DFT results

Task: estimate the r2SCAN result for CaMnPF [No. 129].
Answer: maximum atomic magnetic moment μ_max 3.61 μB, magnetic polarization J 0.00 T and energetic preference for ferromagnetism over the lowest-lying alternative ordering -544 meV per magnetic atom

Q: What does a learned potential, Reuss's bound at 300 K, on a structure that the potential relaxed and DFT didn't give for scheelite HoCrO4?
A: The Reuss bulk modulus at 300 K from a machine-learning interatomic potential is 155 GPa.

Q: What does MACE-MPA-0 (machine-learned potential) give for TaSiN2 [No. 156]?
A: The elastic modulus C44 is 89.02 GPa, the Poisson's ratio (Hill) is 0.322, the aggregate compressional wave velocity VP is 6.198 km/s, the polycrystalline shear wave velocity is 3.179 km/s and the Debye temperature from elastic wave velocities is 473.6 K.

Task: estimate the Vashishta (force field) result for 3C-SiC [No. 216] (uniaxial strain ∥ [111]: +4.5%, transverse dimensions constant).
Answer: E(ε) − E(0) 24.85 meV/atom and tension-positive uniaxial stress 16.97 GPa